crystal & space group & method & remark & result \\
\hline
Li$_4$Mn$_3$FeAs$_4$O$_{16}$ & Pm & DFT (PBE) & not the ground state & volume of the unit cell (28 atoms) 331.8 Å³; volume per atom 11.85 Å³ \\
TiAgAl & P63/mmc & HSE06 hybrid DFT & - & volume of the unit cell (Z = 2) 99.15 Å³ \\
rock-salt TiN & Fm-3m & PET-OMat-S (machine-learned potential) & - & volume of the unit cell (Z = 4) 76.99 Å³ \\
Pb$_2$SSe & R$\bar{3}$m & DFT (PBE) & - & volume of the unit cell (hexagonal axes) 342.5 Å³; number of formula units Z 3 \\
BaZnPF & P4/nmm & r2SCAN meta-GGA & - & volume of the unit cell (8 atoms) 162.8 Å³; volume per atom 20.35 Å³ \\
γ'-MoC & P63/mmc & r2SCAN meta-GGA & - & volume of the unit cell 83.60 Å³; number of formula units Z 4 \\
Fe$_7$Co & Fmmm & r2SCAN meta-GGA & doubtful: it relaxed to a cell whose proportions differ from the given one's by over 8% & volume of the unit cell (32 atoms) 379.5 Å³ \\
Y2InBiO7 & Ama2 & r2SCAN meta-GGA & - & volume of the unit cell (44 atoms) 592.8 Å³ \\
Cd$_2$HgS$_3$ & Cmc2$_1$ & SevenNet-0+D3(BJ) (machine-learned potential) & - & volume of the unit cell (24 atoms) 615.0 Å³ \\
W$_2$MoN$_5$ & Pc & r2SCAN meta-GGA & - & volume of the unit cell 358.4 Å³; number of atoms in the cell 32; volume per atom 11.20 Å³ \\
AuCu2In4 & C2/m & r2SCAN+SOC & - & volume of the unit cell 287.0 Å³; number of formula units Z 2 \\
AlB$_7$N$_8$ & P$\bar{6}$m2 & r2SCAN+D3(BJ) & - & volume of the unit cell 157.2 Å³; number of atoms in the cell 16; volume per atom 9.828 Å³ \\
ScGaO$_3$ & Pm$\bar{3}$m & HSE06 hybrid DFT & - & volume of the unit cell 52.05 Å³; number of atoms in the cell 5; volume per atom 10.41 Å³ \\
ScAgHfSe$_4$ & Imma & r2SCAN meta-GGA & - & volume of the unit cell (28 atoms) 701.1 Å³ \\
Zr3NbPd12 & P4/mmm & r2SCAN meta-GGA & - & volume of the unit cell 253.6 Å³; number of formula units Z 1 \\
V$_2$S$_5$ & P1 & r2SCAN meta-GGA & - & volume of the unit cell 594.7 Å³; number of atoms in the cell 28; volume per atom 21.24 Å³ \\
Ba$_2$CaNb$_3$O$_9$ & Cmmm & DFT (PBEsol) & - & volume of the unit cell (Z = 2) 396.2 Å³ \\
K$_2$Pt$_3$Te$_4$ & Fmmm & PET-OMAD-S (machine-learned potential) & - & volume of the unit cell (36 atoms) 1057 Å³ \\
CoPt$_3$Ni$_2$ & C2/m & EAM (force field) & - & volume of the unit cell 152.6 Å³; number of atoms in the cell 12 \\
Cd$_2$ZnS$_2$Se & I$\bar{4}$m2 & DFT (PBEsol) & - & volume of the unit cell (Z = 2) 286.2 Å³ \\
CrRu$_3$Ir$_{12}$ & P4/mmm & r2SCAN meta-GGA & - & volume of the unit cell 223.5 Å³; number of atoms in the cell 16; volume per atom 13.97 Å³ \\
HfVO$_4$ & Pmn2$_1$ & MACE-MPA-0 (machine-learned potential) & - & volume of the unit cell (Z = 2) 138.9 Å³ \\
ordered InP$_{0.4}$As$_{0.4}$Sb$_{0.2}$ & R3m & HSE06 hybrid DFT & - & volume of the unit cell (hexagonal axes, 30 atoms) 857.3 Å³ \\
ScCu$_2$Si$_3$ & C2/m & r2SCAN meta-GGA & - & volume of the unit cell 356.9 Å³; number of atoms in the cell 24 \\
EuZnF$_4$ & Cmcm & PBE+U & - & volume of the unit cell 361.9 Å³; number of atoms in the cell 24 \\
CaNb$_2$O$_6$ & C2/m & PET-OMat-S+D3(BJ) (machine-learned potential) & - & volume of the unit cell 252.9 Å³; number of formula units Z 2 \\
V$_5$Fe$_4$Zn & P4/mmm & r2SCAN meta-GGA & - & volume of the unit cell 131.7 Å³; number of formula units Z 1 \\
ordered Ba$_{0.5}$Sr$_{0.5}$CaSb & I4mm & PET-OMat-S (machine-learned potential) & - & volume of the unit cell 440.8 Å³; number of atoms in the cell 12; volume per atom 36.73 Å³ \\
RbTaO$_3$ & Amm2 & DFT (PBEsol) & - & volume of the unit cell (Z = 2) 130.9 Å³ \\
fluorite-type ScH$_2$ & - & r2SCAN meta-GGA & - & volume of the unit cell (12 atoms) 107.9 Å³; volume per atom 8.990 Å³ \\
defect chalcopyrite CdAl$_2$Te$_4$ & - & DFT (PBEsol) & - & volume of the unit cell 443.5 Å³; number of atoms in the cell 14; volume per atom 31.68 Å³ \\
Mg$_{16}$OSe$_8$S$_7$ & I$\bar{4}$2m & r2SCANh & - & volume of the unit cell 1499 Å³; number of formula units Z 2 \\